Calculated properties

Q: What does HSE06 give for tetragonal Ni2PdPtSi2 (#99) (1:1 superlattice)?
A: The calculated VBM–CBM gap is 0.00 eV.